| formula | space group | theory | result |
|---|---|---|---|
| Ag5(PO4)F2 | Amm2 | r2SCAN + spin-orbit coupling | valence spin splitting 0.00 meV; conduction spin splitting 0.00 meV |
| SrY2F8 | P4/mmm | r2SCAN + spin-orbit coupling | valence spin splitting 0.00 meV; valence spin splitting coefficient α 0.00 eV Å; conduction spin splitting 0.00 meV; conduction spin splitting coefficient α 0.00 eV Å |
| Ba2Sb4SiS10 | P42/mbc | r2SCAN + spin-orbit coupling | valence spin splitting 0.00 meV; valence spin splitting coefficient α 0.00 eV Å; conduction spin splitting 0.00 meV; conduction spin splitting coefficient α 0.00 eV Å |
| Rb6I5Br | C2/m | r2SCAN + spin-orbit coupling | valence spin splitting 0.00 meV; valence spin splitting coefficient α 0.00 eV Å; conduction spin splitting 0.00 meV; conduction spin splitting coefficient α 0.00 eV Å |